DFT results

At the r²SCAN level, WCr7 (R-3m) shows a states at the Fermi level per eV per atom of its element (W 5d) of 0.093 and a states at the Fermi level per eV per atom of its element (Cr 3d) of 0.095.